MoNAs in Cmc21 by PBEsol => lowest optical phonon at the zone centre (negative if imaginary) 143.8 cm⁻¹
Mn3Ni2 in P4/mmm by PBEsol (remark: doubtful) => lowest optical phonon at the zone centre (negative if imaginary) 83.46 cm⁻¹
Ti2ZrNi4Sb4 in I-42m, +4.5% shear strain between [100] and [001] by HSE06 => lowest optical phonon at the zone centre (negative if imaginary) 102.4 cm⁻¹
MnCoSi4 in P4/mmm, on the lattice of MnOsSi4 by PBEsol => lowest optical phonon at the zone centre (negative if imaginary) 104.5 cm⁻¹
Hf3VSi4 in Pmmm by PET-OMat-S (machine-learned potential) => lowest optical phonon at the zone centre (negative if imaginary) -104.7 cm⁻¹
Rb2ZnCl4 in I4/mmm by HSE06 => lowest optical phonon at the zone centre (negative if imaginary) 42.19 cm⁻¹
MoMnFeAl in P4mm, +3.6% biaxial strain in the (100) plane by r2SCAN => lowest optical phonon at the zone centre (negative if imaginary) 117.2 cm⁻¹
La2SiBr2 in R-3m by PET-OMAD-S+D3(BJ) (machine-learned potential) => lowest optical phonon at the zone centre (negative if imaginary) 59.04 cm⁻¹
AgGaSe2 in P-4m2 by BEEF-vdW => lowest optical phonon at the zone centre (negative if imaginary) 39.07 cm⁻¹
AuZn2Ge in P4/mmm by PET-OMAD-S (machine-learned potential) => lowest optical phonon at the zone centre (negative if imaginary) 65.07 cm⁻¹
InAl3P2As2 in P3m1 by r2SCAN => lowest optical phonon at the zone centre (negative if imaginary) 52.88 cm⁻¹, mean lattice thermal conductivity at 300 K 35.16 W/(m K), lattice thermal conductivity across the c axis at 300 K 41.73 W/(m K), lattice thermal conductivity along the c axis at 300 K 22.02 W/(m K), mean lattice thermal conductivity at 300 K with a single isotope of each element 35.23 W/(m K)
SrMoF6 in I4/m, +2% uniaxial strain along [110], other dimensions held by MACE-MPA-0 (machine-learned potential) => lowest optical phonon at the zone centre (negative if imaginary) 32.36 cm⁻¹